When Pm-3m BaZrO3(110) on Fm-3m Ni(110) is calculated with r²SCAN+rVV10 (remark: this method missed its lab check), the electronic permittivity of the film along the normal is 4.51. We ran r²SCAN+rVV10 on a pyrochlore-type La2Zr2O7 (110)/body-centered cubic Mo (110) junction (remark: this method missed its lab check) and found that its electronic permittivity of the film along the normal is 4.49.